Simulation summary

ReRh2 [Immm] was studied in MACE-MPA-0 (machine-learned potential), where its bulk modulus equals 317 GPa.
Within r2SCAN+U, AgNiAlF6 [P-31c] is found to have a bulk modulus of 63 GPa.
ε-Ag3Sn [Pmmn] was studied in r²SCAN, where its bulk modulus equals 90 GPa.
Co5SiB2 [I4/mcm] was studied in r²SCAN, where its bulk modulus equals 247 GPa.
Ti3IrAl2N [Fd-3m] was studied in r²SCAN, where its bulk modulus equals 196 GPa.
Within GGA-PBEsol, V12Cu3Ga4AlN4 [R3] is found to have a bulk modulus of 224 GPa.
Tm(SeO3)F [P2_1/c] was studied in r²SCAN, where its bulk modulus equals 76 GPa.
MgZr3N [Pmmm] was studied in MACE-MPA-0 (machine-learned potential), where its bulk modulus equals 93 GPa.
Within r²SCAN, beryllium difluoride (BeF2) [I-42d] is found to have a bulk modulus of 12 GPa. Experimentally, BeF2 (amorphous) has a bulk modulus of 19 GPa (adiabatic).
Within r²SCAN, Sr2Mg3Ga2 [C2/m] is found to have a bulk modulus of 34 GPa.
Within r2SCAN+U, Mg24Zn4CrV3O32 [C2/m] is found to have a bulk modulus of 172 GPa.
CdLa3O [Pm-3m] was studied in HSE12s, where its bulk modulus equals 64 GPa.